Computed values

crystal & space group & theory & elastic modulus c11 [GPa] & elastic modulus c12 [GPa] & elastic modulus c13 [GPa] & elastic modulus c22 [GPa] & elastic modulus c23 [GPa] & elastic modulus c33 [GPa] \\
\hline
FeIr₂Ge₄ & C2/m, no. 12 & r²SCAN & 168 & 76.7 & 43.6 & 148 & 85.5 & 215 \\